{"formula": "VSb2Se4", "sg": "C2/m", "xc": "r2SCAN+rVV10", "vibrational free energy (50 K) [meV/atom]": 24, "vibrational free energy (100 K) [meV/atom]": 18, "vibrational free energy (200 K) [meV/atom]": -7, "vibrational free energy (298 K) [meV/atom]": -43, "vibrational free energy (600 K) [meV/atom]": -197, "vibrational free energy (1000 K) [meV/atom]": -461}
{"formula": "Cs5AuBr4", "sg": "I4/mmm", "xc": "r2SCAN+rVV10", "vibrational free energy (50 K) [meV/atom]": 7, "vibrational free energy (100 K) [meV/atom]": -6, "vibrational free energy (200 K) [meV/atom]": -49, "vibrational free energy (298 K) [meV/atom]": -105, "vibrational free energy (600 K) [meV/atom]": -320, "vibrational free energy (1000 K) [meV/atom]": -665}